Calculated properties

Within DFT (r2SCAN), FeCuYBaO5 in P4/nmm, no. 129 is found to have a conventional cell volume of 228.4 Å³ and a number of atoms in the cell of 18.
Within PET-MAD-S 1.6 (machine-learned potential), LaMg2As2 in P-3m1, no. 164 is found to have a cell volume V (5 atoms) of 121.0 Å³.